tetragonal Ir6RhMn in P4/mmm was studied in DFT (r2SCAN), where its elastic shear modulus equals 190 GPa, its E equals 474 GPa, its ν equals 0.25, its crystal density equals 19.4 g cm⁻³, its bulk modulus (K) equals 313 GPa and its universal elastic anisotropy (A_U) equals 0.24.

orthorhombic CuBaSbSe3 in Pbam was studied in r2SCAN+rVV10, where its theoretical energy gap equals 0.91 eV.

tetragonal Rh9V2Mg in P4/mmm was studied in DFT (r2SCAN), where its energy width ΔE of the hyperbolic window equals 0.00 eV and its avg. Im ε_inter for λ from 800 to 2500 nm equals 73.

Within DFT (r2SCAN), CrOs3 in Pmmn is found to have a bulk elastic modulus of 387 GPa.

Within r2SCAN+rVV10, a film of tetragonal Ca4As2O (001) on cubic BaSnO3 (100) is found to have a work of separation (WoS) of 1.90 J m-2, a shortest nearest-neighbour distance across the interface of 2.33 Å and an interfacial dipole shift of 0.334 eV.

Within DFT (PBEsol), monoclinic Zn3SSeTe in Cm (+2.25% shear strain between [001] and [010]) is found to have a lowest Γ-point phonon frequency excluding acoustic modes (imaginary reported as negative) of 59.46 cm⁻¹.

Within DFT (r2SCAN), tetragonal GdLiOSe in P4/nmm is found to have an E_above_hull of 9 meV atom⁻¹, a cohesion energy of 5.35 eV/atom and a crystal density of 6.21 g cm⁻³.

Within DFT (r2SCAN), monoclinic InPd2Ca2 in C2/c is found to have a ⟨V_Bader⟩(Ca) of 14.8 Å^3, a ⟨V_Bader⟩(Pd) of 28.2 Å^3 and a ⟨V_Bader⟩(In) of 28.8 Å^3.

Within DFT (r2SCAN), monoclinic Ga2NiLa2 in C2/m is found to have a C46 of -7.8 GPa.

Within r2SCAN+rVV10, a film of rhombohedral PdCoO2 (0001) on Mn5Si3-type Ti5Si3 (0001) is found to have a work of separation (WoS) of 5.73 J m-2, a shortest nearest-neighbour distance across the interface of 2.38 Å and a contact potential difference Φ(film) − Φ(substrate) of 1.29 eV.

Within r2SCAN+U, trigonal IrMnBaO6 in P312 is found to have a first moment of the normalized barium partial phonon density of states of 91 cm⁻¹, a first moment of the normalized manganese partial phonon density of states of 324 cm⁻¹, a first moment of the normalized iridium partial phonon density of states of 193 cm⁻¹ and a first moment of the normalized oxygen partial phonon density of states of 447 cm⁻¹.

orthorhombic AgMg2N in Cmcm was studied in hybrid DFT (HSE06), where its theoretical energy gap equals 0.00 eV.

A neutral germanium monovacancy (V_Ge) in tetragonal Ta2Ti2GeSi in P4mm (24-atom cell, from the pure elements) was studied in MACE-MPA-0 (machine-learned potential), where its defect formation energy equals 3.63 eV.

Within DFT (r2SCAN), trigonal La2ON in P-3m1 is found to have a number of electrons in occupied 5d states per La atom of 1.5, a band center ε_5d − E_F of occupied La states of -3.01 eV, a number of electrons in occupied 4f states per La atom of 0.2, a band center ε_4f − E_F of occupied La states of -2.97 eV, a number of electrons in occupied 2p states per O atom of 4.8 and a band center ε_2p − E_F of occupied O states of -4.92 eV.

Within r2SCAN+SOC, p-type transport in orthorhombic IrSbS in Pca2_1 (remark: The undoped crystal's own electrons and holes change the coefficient by 10 μV/K or more up to 10¹⁸ per cm³ at 900 K, and the second set's often at heavier doping and lower temperature too. Those values hang on the gap, and on giving electrons and holes the same relaxation time. r2SCAN usually makes a gap too narrow. HSE06 gives these bands a gap of 1.79 eV) is found to have a Seebeck coefficient at 900 K and a carrier concentration of 1e+18 cm⁻³ of 762 μV/K, a Seebeck coefficient at 900 K and a carrier concentration of 1e+19 cm⁻³ of 593 μV/K, a Seebeck coefficient at 900 K and a carrier concentration of 1e+20 cm⁻³ of 396 μV/K and a Seebeck coefficient at 900 K and a carrier concentration of 1e+21 cm⁻³ of 201 μV/K.

Within DFT (r2SCAN), tetragonal In2Au4Ba in I4/mmm is found to have a DOS at E_F with SOC of 0.32 per eV per atom.